DFT results

Sc<sub>4</sub>TiAs<sub>5</sub>, slab cut parallel to the (100) plane, film thickness ~8 Å, {310}-oriented with respect to the parent cubic axes, Hf in place of the outermost Sc
functional: DFT-HSE06
density of states within about 0.2 eV of the Fermi energy: 0.411 states/eV per atom

K2Ni2HfSe4 (space group P-1)
functional: DFT-r2SCAN
hull distance: 43 meV per atom
E<sub>coh</sub> per atom: 4.14 eV/atom
volumetric mass density: 5.59 g/cm³
ΔH<sub>f</sub> (incl. SOC): -1.088 eV/atom

cubic Ge(110) grown on tetragonal Ga<sub>2</sub>AsP(112) [zincblende (110)], coincidence cell 2
functional: r²SCAN+rVV10
interfacial separation energy per unit area: 2.20 J/m2
minimum film–substrate interatomic distance: 2.36 Å

Y<sub>3</sub>PtAl<sub>3</sub>Ge<sub>2</sub> (space group P-62m, No. 189), (10-10) surface plane, thickness t = 18.0 Å
functional: HISS+SOC
work function φ: 2.94 eV